Calculations on ZrZnSi in Pnma with r2SCAN meta-GGA yield a B0 of 132 GPa.
With r2SCAN shifted to the HSE06 gap, we obtain for LiRhSe2 in P-3m1 a refractive index extrapolated to infinite wavelength of 3.63, an electronic dielectric constant of 13.2, a n(589 nm) of 4.23, an optical anisotropy Δn in the long-wavelength limit of 0.450, a Δn at 589 nm of 1.554 and a direct optical absorption onset E_onset at 1 μm⁻¹ of 1.55 eV.
With sX-LDA, we obtain for α-oxygen in C2/m (at 4.5 GPa) a highest spin moment of any atom of 0.886 μ_B.
Calculations on La4N7NiTi2 in P4_2/mmc with DFT (PBEsol) yield a net magnetic moment μ of 0.0 μB per atom.
Calculations on Co3Ga in I4/mmm with r2SCAN meta-GGA yield an ε2^inter(3 eV) of 10 and an ε2^inter(5 eV) of 6.9.
Calculations on AsBaFRh in P4/nmm with r2SCAN meta-GGA yield a ΔHf of -2.2 eV atom⁻¹.
With r2SCAN+rVV10, we obtain for AtOTb in P4/nmm (remark: 4f levels left out) an energy above hull (E_hull) of 0.0 meV/atom, a density of 8.56 g/cm^3 and a formation energy with SOC of -2.863 eV atom⁻¹.
Calculations on Al7Co2Mn2 in C2/m with r2SCAN meta-GGA yield an average net Bader charge per Mn atom of -2.08 e, an average net Bader charge per Co atom of -2.10 e and an average net Bader charge per Al atom of 1.19 e.
With r2SCAN meta-GGA, we obtain for FeSi2Zr6 in P-62m a theoretical electronic band gap of 0.0 eV.
Calculations on Al6GaMg in Amm2 with r2SCAN meta-GGA yield a reflectance at 450 nm of 90 %, a reflectance at 550 nm of 89 %, a reflectance at 633 nm of 87 % and a reflectance at 650 nm of 86 %.
In the lab, C2Mo3 (phase not stated) shows a formation enthalpy of -64 kJ/mol, or -0.133 eV/atom. Calculations on C2Mo3 in Pnnm with r2SCAN meta-GGA yield a ΔHf of -0.1 eV atom⁻¹.
Calculations on Mn2AuC in R-3m with r2SCAN meta-GGA yield a hyperbolic bandwidth of 0.00 eV and a mean imaginary dielectric constant ε₂ due to interband transitions at wavelengths of 800 to 2500 nm of 60.
With r2SCAN with spin–orbit coupling, we obtain for HgMg2Te3 in Cc a ratio of electrical conductivity to relaxation time at 900 K without doping of 0.00041 ×10¹⁸ per Ω m s.
With r2SCAN meta-GGA, we obtain for CrIrSe4 in P21/c a mean atomic volume of 18 Å³/atom.
With r2SCAN meta-GGA, we obtain for NiS4Zr2 in Fd-3m an EFG Vzz (Ni) of 0.00 ×10²¹ V/m², an EFG Vzz (Zr) of 1.56 ×10²¹ V/m², an electric field gradient asymmetry η at the zirconium nucleus of 0.00, a magnitude of the Zr quadrupole coupling constant of 6.63 MHz, a highest NQR transition frequency for Zr of 1.99 MHz and an EFG Vzz (S) of 2.53 ×10²¹ V/m².
Calculations on BiFe2LaO6 in R3 with r2SCAN meta-GGA yield a G-modulus of 64 GPa and a Young's modulus of elasticity of 166 GPa.
Calculations on Bi3Ca4 in I-43d with r2SCAN+rVV10 yield a DOS at EF with SOC of 0.42 per eV per atom.
With r2SCAN+U, we obtain for CoCr3O12Y4 in P-1 an average net Bader charge per Y atom of 2.24 e, an average net Bader charge per Co atom of 1.53 e, an average net Bader charge per Cr atom of 1.85 e and an average net Bader charge per O atom of -1.34 e.
With r2SCAN meta-GGA, we obtain for Si0.7Al0.3O0.52N0.89 glass (remark: a learned potential made the glass) a static dielectric constant ε0 of 8.459.
With HSE06 hybrid DFT, we obtain for BaLi3N4NbSr in Cc a theoretical electronic band gap of 3.2 eV.
With HSE06 hybrid DFT, we obtain for LiNiScSi in F-43m (+2.4% isotropic strain within the (001) plane) a lowest q = 0 optical phonon frequency ν_opt (minus sign if imaginary) of 194.6 cm-1.
With r2SCAN meta-GGA, we obtain for Ca2LaZn3 in Cmmm a ΔHf of -0.3 eV atom⁻¹.
With r2SCAN+rVV10, we obtain for LaTe3Y in Pnma a ∂Eg/∂p of -41.6 meV/GPa, a theoretical band gap volume deformation potential of 2.26 eV, a theoretical derivative of the smallest direct gap with respect to ln V of 2.53 eV and a bulk modulus of elasticity of 54.4 GPa.
Calculations on a neutral missing Ga atom (VGa) in ordered Ga0.5Al0.5N in Pmc2_1 (Ga-rich growth conditions) with r2SCAN meta-GGA yield an unrelaxed defect formation energy of 8.06 eV and a ΔM_net of 3 μ_B.
Calculations on hexagonal antiperovskite Ba3BiN (temperature: 300) with derived from AMSET without the carriers' screening of phonons (r2SCAN's bands fitted to HSE06's, with spin-orbit coupling), and from the phonons' Boltzmann equation (r2SCAN) yield a ZT_max (p-type, T = 900 K, κph scaled from 300 K) of 0.72.
Calculations on fluorite-type cobalt disilicide (shear strain of +4.5% between the [110] and [001] directions) with r2SCAN+rVV10 yield an electronic DOS in a window of about ±0.2 eV centered on the Fermi energy of 0.328 states/eV per atom, a ⟨vF⟩ of 7.632 10⁵ m/s, a strain energy of 8.236 meV/atom and a shear stress component of 4.557 GPa.
With r2SCAN meta-GGA, we obtain for Ag5In2O6 in P-31m an unscreened Drude ħω_p of 1.95 eV, a smallest principal value of unscreened ħω_p of 1.79 eV, a total solar absorptance of an opaque surface of 78 %, a daylight transmission at 10 nm thickness of 70 %, a hyperbolic bandwidth of 0.00 eV and a mean imaginary dielectric constant ε₂ due to interband transitions at wavelengths of 800 to 2500 nm of 3.7.
Calculations on Al2GaLaZn in I-4m2 with r2SCAN meta-GGA yield an Al–Al nearest-neighbor distance of 2.56 angstrom, a nearest-neighbour Ga–Al distance of 2.59 angstrom, a nearest-neighbour Zn–Al distance of 2.59 angstrom and a nearest-neighbour La–Al distance of 3.36 angstrom.
With r2SCAN+rVV10, we obtain for I2Pb3Se2 in C2/m an effective mass of holes in the b direction of 0.21 m_0, a hole effective mass along a* of 0.79 m_0 and a c-axis hole mass mh,c of 1.1 m_0.
With r2SCAN meta-GGA, we obtain for Cd3SeSnTe3 in R3m (same cell size and shape as SnGe3SeTe3) a theoretical electronic band gap of 0.0 eV.
Calculations on a Nb self-interstitial (Nb_i) in scheelite lanthanum orthoniobate with r2SCAN with HSE06 band edges (remark: further charges may be stable) yield an unpaired electron number in the q = +5 state of 0.00, an unpaired electron number in the q = +3 state of 0.00, an unpaired electron number in the q = +2 state of 1, an unpaired electron number in the q = +1 state of 0.00 and an unpaired electron number in the q = 0 state of 1.
With r2SCAN with spin–orbit coupling, we obtain for CrIr12Mn3 in P4/mmm a Cr orbital moment for magnetization along the c axis of 0.066 μ_B and a Cr orbital magnetic moment (spin quantization axis along [110]) of 0.081 μ_B.